Simulation summary

[r²SCAN+rVV10] C10H5F5Fe in P21/m (remark: elastically unstable): elastic constant (C46) = 0.7 GPa
[r²SCAN+rVV10] TiTeSe in P21/m: elastic constant (C11) = 92.0 GPa, elastic constant (C12) = 23.6 GPa, elastic constant (C13) = 12.9 GPa, elastic constant (C22) = 91.1 GPa, elastic constant (C23) = 12.8 GPa, elastic constant (C33) = 28.0 GPa